Computed values

GGA-PBEsol predicts that Sr3GaO in Pm-3m has a bulk modulus K of 43 GPa.